{"formula": "InB3P3As", "sg": "P3m1, No. 156", "xc": "DFT-HSE06", "volume of the conventional unit cell (8 atoms) [Å³]": 122.6, "volume per atom [Å³]": 15.33}
{"formula": "GaBeCuSe3", "sg": "C222_1, No. 20", "xc": "DFT-r2SCAN", "volume of the conventional unit cell [Å³]": 485.0, "number of formula units Z": 4}
{"formula": "Cr3PbO6", "sg": "C2/m, No. 12", "xc": "r²SCAN+rVV10", "volume of the conventional unit cell [Å³]": 255.8, "number of formula units Z": 2, "volume per atom [Å³]": 12.79}
{"formula": "Ag3Au3Nb2Te8", "sg": "R3m", "xc": "r²SCAN+rVV10", "volume of the conventional unit cell (hexagonal axes) [Å³]": 1485, "number of formula units Z": 3}
{"formula": "AuSrO2", "sg": "C2/m, No. 12", "xc": "PET-OMAD-S (machine-learned potential)", "volume of the conventional unit cell (16 atoms) [Å³]": 247.0}
{"formula": "HfSTe", "sg": "F-43m, No. 216", "xc": "AM05", "volume of the conventional unit cell (48 atoms) [Å³]": 1295, "volume per atom [Å³]": 26.99}
{"formula": "alpha-SnO", "sg": "P4/nmm, No. 129", "xc": "PBE+D3(BJ)", "volume of the conventional unit cell [Å³]": 69.95, "number of formula units Z": 2, "volume per atom [Å³]": 17.49}
{"formula": "MgHgSe2", "sg": "I-42d", "xc": "DFT-r2SCAN", "volume of the conventional unit cell [Å³]": 443.8, "number of atoms in the cell": 16}